Simulation summary

[PBEsol+DMFT] rhombohedral Cr3MoTi2 (R-3m, #166): max. long-lived d moment (PM state) = 0.152 μB, max. instantaneous d moment = 2.008 μB, quasiparticle mass enhancement = 1.229
[PBEsol+DMFT] monoclinic MgNi2O4 (C2/m, #12), substitutional Zn impurity at the Ni site (Zn_Ni) (site 1 of 3), 1 out of 8: max. long-lived d moment (PM state) = 1.468 μB, max. instantaneous d moment = 1.655 μB